DFT results

Task: estimate the DFT (r2SCAN) result for Cr<sub>5</sub>Re in P2/m (remark: doubtful).
Answer: volume of the unit cell (Z = 1) 77.23 Å³ and volume per atom 12.87 Å³